Calculated properties

Q: What does r2SCAN give for MgPd2As (magnesium palladium arsenide) [Cmcm]?
A: The formation energy per atom is -0.54 eV atom⁻¹.

Task: estimate the r²SCAN with the coupling to phonons result for TiPt6Sn intermetallic [P4/mmm].
Answer: linear specific heat coefficient at the r2SCAN level 5.85 mJ/(mol K²)

Q: What does r2SCAN give for YGaTeO6 [P-31c]?
A: The average volume of yttrium atoms by Bader partitioning is 12.9 Å3, the average volume of gallium atoms by Bader partitioning is 6.9 Å3, the average volume of tellurium atoms by Bader partitioning is 8.3 Å3 and the average volume of oxygen atoms by Bader partitioning is 13.7 Å3.

Task: estimate the r2SCAN result for In2GaAs2Sb [P-3m1].
Answer: elastic stiffness c33 99.99 GPa, elastic stiffness c44 37.29 GPa, ν (Hill average) 0.314, longitudinal sound velocity vl (polycrystalline) 3.915 km/s, vt (polycrystal) 2.039 km/s and elastic Debye temperature θD 237.8 K

Task: estimate the r²SCAN+rVV10 result for Sc2ZrTe4 (scandium zirconium telluride) [C2/m].
Answer: abs(CQ) for Zr 36.1 MHz and highest-frequency Zr NQR line 10.1 MHz

Task: estimate the HSEsol result for wurtzite MgTe [P63mc].
Answer: calculated lowest direct bandgap 3.28 eV
Measurements on it find a band gap of 3.49 eV (β, wurtzite, direct).

Q: What does r2SCAN give for Zr4Mo2In3C3 (zirconium molybdenum indium carbide) [C2/c]?
A: The volume is 16.8 A^3/atom.

Task: estimate the r2SCAN result for Sc4NiIr2Zn intermetallic [R-3m].
Answer: DOS at the Fermi level 0.59 per eV per atom

Task: estimate the r2SCAN result for Chevrel-phase YMo6S8 [R-3].
Answer: formation energy per atom -1.06 eV atom⁻¹

Q: What does r²SCAN+rVV10 give for Ni5SbTe7 [C2/m] (no spin)?
A: The theoretical density is 7.89 g/cm³, the energy of cohesion is 3.69 eV atom⁻¹ and the density of states at the Fermi energy is 0.54 per eV per atom.

Task: estimate the r2SCAN result for ZrRuC (zirconium ruthenium carbide) [P-62m].
Answer: volume 12.6 A^3/atom

Task: estimate the r2SCAN result for Rb2BaCdAs2 (rubidium barium cadmium arsenide) [Pmc21].
Answer: bandgap (r2SCAN, SOC not included) 0.54 eV

Q: What does PBEsol give for Ca4Cu3AgCo2O4S4 [C222]?
A: The N(E) within ~0.4 eV of EF is 0.404 states/eV per atom, the spin polarization P close to the Fermi level is -74.18 % and the mixing energy relative to Ca2Cu2CoO2S2 and Ca2Ag2CoO2S2 in the I4/mmm structure is 15.59 meV atom⁻¹.

Q: What does r2SCAN give for Mn4Se2S3 [C2/m]?
A: The Drude plasma frequency is 2.35 eV, the RMS Fermi velocity is 3.69 ×10⁵ m/s, the figure of merit ρ0λ is 35.0 ×10⁻¹⁶ Ω m², the lowest Drude plasma frequency is 1.86 eV, the maximum plasma frequency is 2.68 eV and the resistivity–mean free path product along the best axis is 28.5 ×10⁻¹⁶ Ω m².

Q: What does PBEsol give for Sc2ZrCo3 [P4/mmm]?
A: The net magnetization is 0.12 μB per atom.

Q: What does r²SCAN+SOC give for Fe4Au [I4/m]?
A: The magnetocrystalline anisotropy energy per unit volume is -5.84 MJ/m³, the magnetic anisotropy energy (MAE) is -0.60 meV per magnetic atom and the net spin magnetization is 2.05 T.

Task: estimate the vdW-DF2 result for LuCoIrGe2 (lutetium cobalt iridium germanide) [I-4m2].
Answer: lowest optical-branch frequency at the BZ center (negative for an imaginary mode) 73.50 cm⁻¹

Task: estimate the r²SCAN+U result for CaMnO2 (calcium manganese oxide) [Fd-3m].
Answer: volume 12.3 A^3/atom

Task: estimate the r2SCAN result for EuRhIn2 [Cmcm].
Answer: DOS at the Fermi level 0.71 per eV per atom

Task: estimate the HSE06+D3(BJ) result for Sc3AsS2Se4 [Cm].
Answer: calculated band gap Eg 1.34 eV

Task: estimate the r2SCAN result for Zn2InSbO6 [R3] (at 300 K).
Answer: a-axis κph within one 100 nm crystallite 3.5 W/(m K), lattice contribution to the thermal conductivity along b within one grain of size 100 nm 3.5 W/(m K) and lattice thermal conductivity κL of an individual 100 nm crystallite along the c axis 3.5 W/(m K)

Task: estimate the r²SCAN+rVV10 result for Cs9AlO4 (cesium aluminum oxide) [I4/mcm].
Answer: n(Cs 5p) per atom summed over filled states 5.9, occupied Cs 5p band center relative to the Fermi level -10.56 eV, n(Al 3p) per atom summed over filled states 0.7, occupied Al 3p band center relative to the Fermi level -4.19 eV, n(O 2p) per atom summed over filled states 5.4 and occupied O 2p band center relative to the Fermi level -3.01 eV

Task: estimate the r²SCAN+rVV10 result for Pb(111)/ZrO2(110) (polar orthorhombic hafnia structure) (remark: this method failed a lab check: a work of adhesion's change between two substrates).
Answer: work of separation W_sep 0.67 J/m2, work of adhesion Wad (at most 2γ_metal) 0.67 J/m2 and equilibrium wetting angle θeq 63 °

Q: What does r2SCAN give for Zr2TiNi4As4 [Pm]?
A: The electric field gradient (EFG) Vzz at titanium nuclei is -1.68 ×10²¹ V/m², the quadrupole asymmetry parameter for titanium is 0.97, the abs(CQ) for Ti is 10.0 MHz and the highest-frequency Ti NQR line is 1.93 MHz.

Q: What does r²SCAN+rVV10 give for Y4SnBiSe2 (yttrium tin bismuth selenide) [P2/m]?
A: The elastic stiffness C44 is 54.5 GPa, the elastic stiffness C55 is 55.3 GPa, the elastic stiffness C66 is 45.8 GPa, the elastic stiffness C15 is -19.6 GPa, the elastic stiffness C25 is 17.8 GPa and the elastic stiffness C35 is 4.0 GPa.

Q: What does r2SCAN give for TaCoAs (tantalum cobalt arsenide) [Pnma]?
A: The local magnetic moment on Ta is 0.03 Bohr magnetons and the local magnetic moment on Co is 0.80 Bohr magnetons.

Task: estimate the r2SCAN result for HfTiCu2Ge4 (hafnium titanium copper germanide) [P4mm].
Answer: Cu–Ge nearest-neighbor distance 2.46 Å, nearest-neighbour Ge–Ge distance 2.63 Å, Ti–Ge nearest-neighbor distance 2.72 Å and Hf–Ge nearest-neighbor distance 2.76 Å

Task: estimate the HSE06, on the structure from r²SCAN+U, of the electrons alone, at long wavelengths result for Be3FeO4 [P-43m].
Answer: optical birefringence 0.058 and index of refraction 1.860

Task: estimate the HSE06 result for HoRh3C (holmium rhodium carbide) [Pm-3m].
Answer: intrinsic thermopower at 300 K -4 μV K⁻¹, intrinsic thermopower at 600 K 4 μV K⁻¹ and intrinsic thermopower at 900 K 37 μV K⁻¹

Q: What does r2SCAN give for a (10-10)-oriented surface of KRhTe2 (potassium rhodium telluride) [P-3m1] (d_slab = 14.1 Å)?
A: The calculated minimum direct energy gap is 0.596 eV.

Q: What does r2SCAN give for BaMg12 intermetallic [I4/mmm]?
A: The reflectivity at 450 nm is 83 %, the reflectivity at 550 nm is 82 %, the reflectivity at 633 nm is 82 % and the reflectivity at 650 nm is 82 %.

Task: estimate the PBEsol result for ScZr3Ru4 [R-3m].
Answer: N(E) within ~0.4 eV of EF 0.317 states/eV per atom